Simulation summary

compound & space group & case & functional & remark & result \\
\hline
MnCo8 & I4/mmm & - & r2SCAN & - & reflectance (450 nm) 56 %; reflectance (550 nm) 61 %; reflectance (633 nm) 64 %; reflectance (650 nm) 64 % \\
AlB2-type Si$_2$Y & - & - & r2SCAN & without LO-TO splitting & top optical phonon 409 cm⁻¹ \\
CaNiRhSi$_2$ & I-4m2 & - & r2SCAN & - & elastic constant (C11) 196 GPa; elastic constant (C12) 71.1 GPa; elastic constant (C13) 92.7 GPa; elastic constant (C33) 188 GPa; elastic constant (C44) 82.0 GPa; elastic constant (C66) 58.4 GPa \\
ordered Cd$_{0.5}$Zn$_{0.5}$S & Cm & (010) surface, outermost layer CdZnS$_2$, subsurface CdZnS$_2$, from the bulk band edges & HSE06 & - & surface electron affinity 4.1 eV \\
GaNiO$_4$Zn & C2/c & - & r2SCAN+U & - & electron mass (at 5° from a) 1.0 m_e; electron mass (along b) 1.1 m_e; electron mass (at 5° from the normal to the ab plane) 1.3 m_e \\
Al$_{12}$Si & Im-3 & - & r2SCAN & - & net moment 0.0 μB per atom \\
BaSb$_2$Sn$_3$ & C2/m & - & r2SCAN+rVV10 & - & energy of formation -0.4 eV per atom \\
K$_2$PRb & Fm-3m & - & r2SCAN+rVV10 & - & energy of formation -0.3 eV per atom \\